Simulation summary

Calculations on CrVO4-type iron vanadate with PET-OMat-S (machine-learned potential) yield a cell volume V (Z = 4) of 298.6 Å³. With HSE, we obtain for CaBe$_{3}$O$_{4}$ in P-62c a volume of the conventional unit cell (Z = 2) of 155.5 Å³. With EAM (force field), we obtain for Fe$_{5}$Mo$_{3}$ in Im-3m a volume of the conventional unit cell (Z = 2) of 210.0 Å³ and a volume per atom of 13.12 Å³. With PET-OMat-S (machine-learned potential), we obtain for Cr$_{8}$Ni in C2/m a cell volume of 207.3 Å³ and a number of atoms in the cell of 18. Calculations on TiRu2IrAl2 in Cmmm with optPBE-vdW yield a cell volume of 168.9 Å³ and a number of atoms in the cell of 12. With optB86b-vdW, we obtain for AsTe$_{3}$ in R-3m a cell volume V (hexagonal axes) of 714.2 Å³ and a number of formula units Z of 6. With r2SCAN+rVV10, we obtain for KCu$_{2}$Cl$_{4}$ in Fddd a volume of the unit cell (Z = 8) of 1331 Å³. Calculations on Ir$_{3}$Mg in Cmmm with r2SCAN+SOC yield a volume of the unit cell (8 atoms) of 115.4 Å³. With HSE, we obtain for Na$_{2}$CuNbS$_{4}$ in I-42m a cell volume V (16 atoms) of 389.8 Å³. Calculations on Ca$_{6}$MgCd$_{3}$In$_{2}$ in I4mm with GGA-PBEsol yield a cell volume V (24 atoms) of 657.9 Å³. With HSE06+D3, we obtain for pentavanadium trisilicide in I4/mcm a unit-cell volume of 385.3 Å³ and a number of formula units Z of 4. With GGA-PBE, we obtain for U$_{2}$OsC$_{2}$ in I4/mmm a volume of the conventional unit cell of 149.1 Å³, a number of formula units Z of 2 and a volume per atom of 14.91 Å³. Calculations on Ta3W in P4/nmm with r²SCAN yield a volume of the unit cell of 139.4 Å³, a number of formula units Z of 2 and a volume per atom of 17.42 Å³. With LDA, we obtain for BaSrZrSnO$_{6}$ in Pmmm a volume of the conventional unit cell (Z = 1) of 137.5 Å³ and a volume per atom of 13.75 Å³. With r2SCANh, we obtain for TlAg7Ga8O16 in C2/m a unit cell volume (64 atoms) of 775.0 Å³ and a volume per atom of 12.11 Å³. Calculations on InGa3As4 in Pm-3m with MACE-MPA-0 (machine-learned potential) yield a volume of the unit cell of 162.2 Å³ and a number of atoms in the cell of 8. Calculations on Hf$_{7}$SiO$_{16}$ in P1 with SCAN yield a unit-cell volume of 531.8 Å³ and a number of formula units Z of 2. Calculations on KMgSbCl$_{6}$ in P312 with GGA-PBEsol yield a volume of the unit cell (Z = 1) of 264.5 Å³ and a volume per atom of 29.39 Å³. With GGA-PBE, we obtain for Ta$_{4}$Co$_{3}$B$_{2}$ in Cmmm a volume of the conventional unit cell (Z = 2) of 227.5 Å³. Calculations on PtNiSi$_{4}$ in R-3m with MACE-MPA-0 (machine-learned potential) yield a volume of the conventional unit cell (hexagonal axes, 36 atoms) of 539.9 Å³. With GGA-PBEsol, we obtain for NaZnSH in R-3m a unit cell volume (hexagonal axes, 24 atoms) of 390.7 Å³. With GGA-PBE, we obtain for NiCuAl$_{2}$ in P-6m2 a unit-cell volume of 52.74 Å³ and a number of atoms in the cell of 4. With GGA-PBE, we obtain for TaGe in Fm-3m a volume of the conventional unit cell (Z = 4) of 145.3 Å³ and a volume per atom of 18.17 Å³. With r2SCAN+rVV10, we obtain for white phosphorus in P-1 a volume of the unit cell (24 atoms) of 622.8 Å³.